## AuPtS2Tl (space group Pnma)
r²SCAN+rVV10 results
unit cell volume: 456.2 Å³
number of atoms in the cell: 20

## S4ScY3 (space group Pm-3m)
PBEsol results
unit cell volume (Z = 1): 157.0 Å³

## AgAu6CuSc4 (space group I4mm)
HSE06 results
unit cell volume: 433.3 Å³
number of formula units Z: 2

## ZrAu2CuZn2 (space group C2/m)
r2SCAN results
unit cell volume: 196.8 Å³
number of formula units Z: 2